We ran r2SCAN+D3(BJ) on monoclinic cadmium bromide (C2/m, no. 12) and found that its unit-cell volume (12 atoms) is 347.6 Å³ and its volume per atom is 28.96 Å³.